Within r²SCAN, BaIn2Te4 [No. 97] is found to have a volume of 38.6 Å^3/atom.

LiNpN2 [I41/amd] was studied in r²SCAN, where its site-resolved magnetic moment (Np) equals 1.97 μB and its site-resolved magnetic moment (N) equals -0.19 μB.